compound & symmetry & theory & pressure coefficient of the band gap dE_g/dP [meV/GPa] & calculated band-gap deformation potential dE_g/d ln V [eV] & calculated volume deformation potential of the minimum direct band gap [eV] & modulus of hydrostatic compression [GPa] \\
\hline
Ca$_2$Ga$_2$O$_5$ & Ima2, No. 46 & r²SCAN & 38.2 & -5.53 & -5.53 & 145 \\